{"compound": "K4CdAs2", "space_group": "R-3m", "method": "PET-OMat-S (machine-learned potential)", "unit cell volume (hexagonal axes, Z = 3) [Å³]": 830.9, "volume per atom [Å³]": 39.56}